LaYSc2Se4 (space group P2/m) by DFT (r2SCAN) → Vzz at the La nucleus -1.43 ×10²¹ V/m², η of the EFG at La 0.67, magnitude of CQ(La) 7.11 MHz, highest NQR transition frequency for La 1.45 MHz, Vzz at the Y nucleus -0.57 ×10²¹ V/m², η of the EFG at Y 0.39
C7H6ClNO2 (space group P-1) by r2SCAN+rVV10 → Vzz at the N nucleus -9.47 ×10²¹ V/m², η of the EFG at N 0.17, magnitude of CQ(N) 4.68 MHz, highest NQR transition frequency for N 3.71 MHz, Vzz at the Cl nucleus 34.1 ×10²¹ V/m², η of the EFG at Cl 0.18
K2CaMgH6 (space group Fm-3m) by DFT (r2SCAN) → Vzz at the K nucleus 0.00 ×10²¹ V/m², Vzz at the Ca nucleus 0.00 ×10²¹ V/m², Vzz at the Mg nucleus 0.00 ×10²¹ V/m², Vzz at the H nucleus 0.51 ×10²¹ V/m², η of the EFG at H 0.00, magnitude of CQ(H) 0.035 MHz
As2Se5 (space group Fdd2) by r2SCAN+rVV10 → Vzz at the As nucleus -15.8 ×10²¹ V/m², η of the EFG at As 0.17, magnitude of CQ(As) 119 MHz, highest NQR transition frequency for As 59.6 MHz
CaMnGa4 (space group Pmma) by DFT (r2SCAN) → Vzz at the Ca nucleus 0.96 ×10²¹ V/m², η of the EFG at Ca 0.06, magnitude of CQ(Ca) 0.943 MHz, highest NQR transition frequency for Ca 0.202 MHz, Vzz at the Mn nucleus 1.77 ×10²¹ V/m², η of the EFG at Mn 0.81
La2Ir5P2 (space group P4/mmm) by DFT (r2SCAN) → Vzz at the P nucleus 5.58 ×10²¹ V/m², η of the EFG at P 0.00
FrGaH3 (space group C2/m) by DFT (r2SCAN) → Vzz at the Fr nucleus 14.5 ×10²¹ V/m², η of the EFG at Fr 0.11, Vzz at the Ga nucleus -4.64 ×10²¹ V/m², η of the EFG at Ga 0.50, magnitude of CQ(Ga) 19.2 MHz, highest NQR transition frequency for Ga 9.99 MHz
Ba2DyBiO6 (space group Fm-3m) by DFT (r2SCAN) → Vzz at the Ba nucleus 0.00 ×10²¹ V/m², Vzz at the Dy nucleus 0.00 ×10²¹ V/m², Vzz at the Bi nucleus 0.00 ×10²¹ V/m², Vzz at the O nucleus 7.38 ×10²¹ V/m², η of the EFG at O 0.00, magnitude of CQ(O) 4.57 MHz
NbFeCo (space group Imma) by DFT (r2SCAN) → Vzz at the Nb nucleus 0.79 ×10²¹ V/m², η of the EFG at Nb 0.25, magnitude of CQ(Nb) 6.15 MHz, highest NQR transition frequency for Nb 1.02 MHz, Vzz at the Fe nucleus -2.06 ×10²¹ V/m², η of the EFG at Fe 0.20
matlockite-type SrClF by DFT (r2SCAN) → Vzz at the Sr nucleus 0.76 ×10²¹ V/m², η of the EFG at Sr 0.00, magnitude of CQ(Sr) 5.62 MHz, highest NQR transition frequency for Sr 0.937 MHz, Vzz at the Cl nucleus -1.55 ×10²¹ V/m², η of the EFG at Cl 0.00
La2Pd3Ga4Ge (space group P-4m2) by DFT (r2SCAN) → Vzz at the La nucleus 5.85 ×10²¹ V/m², η of the EFG at La 0.96, magnitude of CQ(La) 29.1 MHz, highest NQR transition frequency for La 5.63 MHz, Vzz at the Ge nucleus -10.2 ×10²¹ V/m², η of the EFG at Ge 0.00
Sr3Ni2As4 (space group C2/m) by DFT (r2SCAN) → Vzz at the Ni nucleus 3.07 ×10²¹ V/m², η of the EFG at Ni 0.03, magnitude of CQ(Ni) 12.0 MHz, highest NQR transition frequency for Ni 6.02 MHz